{"formula": "TaRuW2Mo2", "sg": "No. 139", "case": "at the lattice parameters of TaTiW2Mo2", "xc": "DFT-PBEsol", "density of states within about 0.4 eV of the Fermi level [states/eV per atom]": 0.983}